{"compound": "Zr3N4", "space_group": "R-3m, No. 166", "system": "biaxial ε_∥ = -1.6%, (0001) plane", "observed": "unstrained Zr3N4 (cubic (c-Zr3N4), I-43d): density 7.15 g/cm³", "method": "r²SCAN", "length of lattice vector a [Å]": 3.380, "c lattice constant [Å]": 25.74, "ρ [g cm⁻³]": 6.450, "mean distance to the closest neighbouring atom [Å]": 2.132, "shortest Zr–neighbor distance in the first coordination shell [Å]": 2.030, "d_max from Zr to its first coordination shell [Å]": 2.322}
{"compound": "Mg16CrAl12", "space_group": "R3m, No. 160", "method": "r²SCAN", "Cr-3d N(E_F) per eV per Cr atom": 0.44, "Al-3p N(E_F) per eV per Al atom": 0.28}
{"compound": "ordered Mg0.5Zn2.5Ga4", "space_group": "I-4, No. 82", "method": "r²SCAN", "V/N [Å3/atom]": 17.5}
{"compound": "La3AsS2", "space_group": "Immm, No. 71", "method": "r2SCAN+rVV10", "number of 5d electrons per lanthanum atom in filled states": 2.0, "number of 4f electrons per lanthanum atom in filled states": 0.2, "occupied La 4f band centre relative to E_F [eV]": -2.43, "number of 4s electrons per arsenic atom in filled states": 1.4, "occupied As 4s band centre relative to E_F [eV]": -10.64, "number of 4p electrons per arsenic atom in filled states": 3.7}